Computed values

Formula	Space group	System	Theory	Remark	Result
Fe2B	I4/mcm	Pt_Fe defect, 1-in-16 replacement	DFT (PBEsol)	-	ΔE_sub 0.79 eV
Mo2Rh5Pt	Amm2	-	DFT (r2SCAN)	-	mean ε2 over 800–2500 nm (interband only, no Drude term) 56
Ga3AlP4	P-43m	Ga_i defect	hybrid DFT (HSE06)	further charges may be stable	ZPL position for electron capture by a center of charge +2 1.67 eV; relaxation energy for electron capture in charge state +2 0.18 eV; emission peak energy for radiative electron capture in charge state +2 1.49 eV; photoluminescence linewidth at 300 K for recombination of a conduction-band electron with the defect in charge state +2 0.24 eV
SrPd2AsP	I4mm	-	DFT (r2SCAN)	-	λ at the reflectance dip 490 nm; R_min at the reflectivity dip 38 %
NaLiZn2Cl6	C2/c	-	r2SCAN+rVV10	-	Bader volume averaged over Na sites 8.7 Å³; Bader volume averaged over Li sites 3.8 Å³; Bader volume averaged over Zn sites 12.6 Å³; Bader volume averaged over Cl sites 31.0 Å³
BaMg6Al2	P4/mmm	-	DFT (r2SCAN)	-	formation energy -0.10 eV atom⁻¹
MgSO4·H2O	C2/c	N on O's site, site 8f at 0.2 0.48 0.85, in the growth that favours it most	r2SCAN with HSE06 band edges	further charges may be stable	formation energy ΔEf with the Fermi level at the center of the bandgap 2.45 eV
BaZn(CN2)2	Pbca	at a temperature of 300 K	DFT (r2SCAN)	-	phonon frequency at which cumulative κ_lat reaches 50% of the total 31 cm^-1; phonon frequency at which cumulative κ_lat reaches 90% of the total 73 cm^-1
Cs3Mn2Br2Cl5	I4/mmm	-	r2SCAN+U+rVV10	-	E above hull 0.0 meV per atom; mass density 3.86 g cm⁻³
V11Pt	Immm	-	DFT (r2SCAN)	metallic, and in good metals electrons carry most of the heat	Pugh's ductility index (B/G) 3.49; longitudinal wave speed cL 6.05 km/s; shear-wave speed cs 2.75 km/s; mean sound velocity vm 3.10 km/s; Debye temperature 390 K; κph,min 1.1 W/(m·K)
PbFCl-type EuOCl	-	-	hybrid DFT (HSE06)	-	calculated Eg (direct) 2.58 eV
Li5ReO6	C2/m	O_i defect	r2SCAN with HSE06 band edges	-	trap level Et − Ev (4+/3+) 0.32 eV; trap depth Ec − Et (4+/3+) 3.28 eV; trap level Et − Ev (3+/2+) 0.63 eV; trap depth Ec − Et (3+/2+) 2.97 eV; trap level Et − Ev (2+/1+) 0.82 eV; trap depth Ec − Et (2+/1+) 2.78 eV
NaNi2RuO6	R3	-	r2SCAN+U	-	formation energy -1.16 eV atom⁻¹
Sc3Co2Ge3	Cmcm	-	DFT (r2SCAN)	-	absorption cross section per unit volume of a small sphere in water from 400 to 700 nm 14 μm²/μm³; absorption cross section per unit volume of a small sphere in water from 700 to 1350 nm 4.7 μm²/μm³
V4Mn3Ir	Pmmm	-	DFT (r2SCAN)	-	absorption cross section per unit volume of a small sphere in water from 400 to 700 nm 12 μm²/μm³; absorption cross section per unit volume of a small sphere in water from 700 to 1350 nm 5.1 μm²/μm³
La0.5Bi0.5InO3/SrSnO3 on NdScO3(001)	-	-	a dielectric-dependent hybrid+SOC	this method failed a lab check: barrier for electrons	Ec(SrSnO3) - Ec(La0.5Bi0.5InO3) -0.995 eV